Calculated properties

HSE06 with spin–orbit coupling gives electrons in Sn3O4 in Pbam a highest power factor normalised by the relaxation time at 300 K of 25 ×10¹⁰ W/(m K² s), a highest power factor normalised by the relaxation time at 600 K of 50 ×10¹⁰ W/(m K² s) and a highest power factor normalised by the relaxation time at 900 K of 74 ×10¹⁰ W/(m K² s).